We ran r²SCAN+rVV10 on Cmcm TiSi2(021) on Fm-3m HfO2(110) (remark: this method failed a lab check: work of separation) and found that its interfacial work of separation is 1.23 J/m^2.
We ran r²SCAN+rVV10 on the anti-CdI2-type Nb2C(0001)–V(110) interface and found that its interfacial work of separation is 5.13 J/m^2, its Wad (capped at 2γ_metal) is 5.13 J/m^2, its contact angle (CA) is 40.9 ° and its film–substrate separation is 2.39 Å.
We ran r²SCAN+rVV10 on Pnma GdAlO3(001) on I4/mmm SrO2(001) and found that its interfacial work of separation is 0.829 J/m^2, its minimum distance across the interface d_min is 2.35 Å and its interface dipole is 1.55 eV.
We ran r²SCAN+rVV10 on P63/mmc MoTe2(0001) on Pnma BaCl2(001) and found that its interfacial work of separation is 0.285 J/m^2, its minimum distance across the interface d_min is 3.54 Å and its interface dipole is -0.0821 eV.
When the TiRu(110) (Pm-3m)/BaAg2(112) (Imma) interface is calculated with r²SCAN+rVV10, the interfacial work of separation is 2.22 J/m^2, the minimum distance across the interface d_min is 2.65 Å and the contact potential is 1.70 eV.
We ran r²SCAN+rVV10 on the Gd2BiO2(101) (I4/mmm)/Sb2Te(0001) (P-3m1) interface and found that its interfacial work of separation is 0.57 J/m^2, its minimum distance across the interface d_min is 3.14 Å and its contact potential is -2.22 eV.
We ran r²SCAN+rVV10 on the CaMoO4(001) (I41/a)/Gd2Ti2O7(100) (Fd-3m) interface and found that its interfacial work of separation is 1.26 J/m^2, its minimum distance across the interface d_min is 2.19 Å and its interface dipole is 0.0462 eV.
When the HfO2(100) (polar orthorhombic hafnia type)–RuAl(110) interface is calculated with r²SCAN+rVV10 (remark: this method failed a lab check: a work of adhesion's change between two substrates), the interfacial work of separation is 1.70 J/m^2, the Wad (capped at 2γ_metal) is 1.70 J/m^2 and the contact angle (CA) is 112 °.
When the ZrTe3(001) (P21/m)/Ge(100) (Fd-3m) interface is calculated with r²SCAN+rVV10 (remark: this method failed a lab check: work of separation), the interfacial work of separation is 0.725 J/m^2.
When the FeNi3(100) (Pm-3m)/MoP(10-10) (P-6m2) interface is calculated with r²SCAN+rVV10, the interfacial work of separation is 4.27 J/m^2, the minimum distance across the interface d_min is 2.10 Å and the contact potential is -0.68 eV.
When the La2Zr2O7(110) (Fd-3m)/Ca2Nb2O7(110) (Fd-3m) interface is calculated with r²SCAN+rVV10, the interfacial work of separation is 2.88 J/m^2, the minimum distance across the interface d_min is 1.97 Å and the interface dipole is -1.01 eV.
We ran r²SCAN+rVV10 on the YB4(100) (P4/mbm)/CaZn2As2(0001) (P-3m1) interface (remark: this method failed a lab check: work of separation) and found that its interfacial work of separation is 2.05 J/m^2.
We ran r²SCAN+rVV10 on the SbI3(10-11) (R-3)/Sc4C3(100) (I-43d) interface and found that its interfacial work of separation is 1.58 J/m^2, its minimum distance across the interface d_min is 2.04 Å and its interface dipole is 1.53 eV.
When the ScS(100) (Fm-3m)/HoAs(100) (Fm-3m) interface is calculated with r²SCAN+rVV10, the interfacial work of separation is 0.763 J/m^2, the minimum distance across the interface d_min is 2.87 Å and the contact potential is -1.28 eV.
We ran r²SCAN+rVV10 on C2/m Ga2O3(100) on Pbam PbZrO3(001) and found that its interfacial work of separation is 1.68 J/m^2, its minimum distance across the interface d_min is 1.96 Å and its interface dipole is 1.17 eV.
When Fm-3m PbS(111) on Pnma BaCu2Se2(101) is calculated with r²SCAN+rVV10, the interfacial work of separation is 0.704 J/m^2, the minimum distance across the interface d_min is 3.04 Å and the interface dipole is -1.14 eV.
When the YbSi2(11-20) (P6/mmm)/Ru(10-10) (P63/mmc) interface, lattice match 2 is calculated with r²SCAN+rVV10, the interfacial work of separation is 3.93 J/m^2, the minimum distance across the interface d_min is 2.37 Å and the contact potential is -0.853 eV.
We ran r²SCAN+rVV10 on the CaTi2O4(001) (Cmcm)/Ru4Si3(010) (Pnma) interface and found that its interfacial work of separation is 2.14 J/m^2, its minimum distance across the interface d_min is 1.84 Å and its contact potential is -1.96 eV.
When the Nb5Si3(110) (I4/mcm)/Co2Si(001) (Pnma) interface is calculated with r²SCAN+rVV10, the interfacial work of separation is 4.61 J/m^2, the minimum distance across the interface d_min is 2.22 Å and the contact potential is -0.681 eV.
When the CuAlS2(110) (I-42d)/CaTe(100) (Fm-3m) interface is calculated with r²SCAN+rVV10, the interfacial work of separation is 0.48 J/m^2, the minimum distance across the interface d_min is 2.69 Å and the interface dipole is 1.11 eV.
We ran r²SCAN+rVV10 on the In(101) (I4/mmm)/Ta4AlC3(0001) (P63/mmc) interface and found that its interfacial work of separation is 3.07 J/m^2, its minimum distance across the interface d_min is 2.96 Å and its contact potential is -0.950 eV.
When the TaC(100) (Fm-3m)/PtAs2(100) (Pa-3) interface is calculated with r²SCAN+rVV10 (remark: this method failed a lab check: work of separation), the interfacial work of separation is 1.87 J/m^2.
We ran r²SCAN+rVV10 on the Sr2Sn(100) (Pnma)/Si(110) (Fd-3m) interface, lattice match 2 and found that its interfacial work of separation is 1.46 J/m^2, its minimum distance across the interface d_min is 2.62 Å and its interface dipole is -3.03 eV.
When the Ba2PCl(0001) (R-3m)/MoS2(0001) (R3m) interface is calculated with r²SCAN+rVV10, the interfacial work of separation is 0.192 J/m^2, the minimum distance across the interface d_min is 3.12 Å and the interface dipole is -0.707 eV.
When the ScPt3(110) (Pm-3m)/Co2FeAl(110) (Fm-3m) interface, lattice match 3 is calculated with r²SCAN+rVV10, the interfacial work of separation is 4.45 J/m^2, the minimum distance across the interface d_min is 2.42 Å and the contact potential is -0.0419 eV.
When the Ca3SnO(110) (Pm-3m)/SnWO4(110) (Pnna) interface is calculated with r²SCAN+rVV10, the interfacial work of separation is 1.58 J/m^2 and the minimum distance across the interface d_min is 2.26 Å.
We ran r²SCAN+rVV10 on the CdTe(100) (F-43m)/OsSi(100) (P213) interface, lattice match 2 and found that its interfacial work of separation is 1.44 J/m^2, its minimum distance across the interface d_min is 2.69 Å and its interface dipole is -0.319 eV.
When the RhTe(10-10) (P63/mmc)/Si3N4(10-10) (P63/m) interface is calculated with r²SCAN+rVV10 (remark: this method failed a lab check: work of separation), the interfacial work of separation is 1.11 J/m^2.
When the LuRh2(100) (Fd-3m)/CaO(100) (Fm-3m) interface is calculated with r²SCAN+rVV10 (remark: this method failed a lab check: work of separation), the interfacial work of separation is 1.30 J/m^2.
When the Ti3Se4(10-10) (P63/m)/MoS2(0001) (P63/mmc) interface is calculated with r²SCAN+rVV10 (remark: this method failed a lab check: work of separation), the interfacial work of separation is 0.633 J/m^2.
When R-3m Bi(0001) on Fm-3m Co2FeAl(111) is calculated with r²SCAN+rVV10, the interfacial work of separation is 1.78 J/m^2, the minimum distance across the interface d_min is 2.62 Å and the contact potential is 0.239 eV.
We ran r²SCAN+rVV10 on Fm-3m YB12(100) on P42/n Nb3Si(100) and found that its interfacial work of separation is 4.54 J/m^2, its minimum distance across the interface d_min is 2.04 Å and its contact potential is 1.34 eV.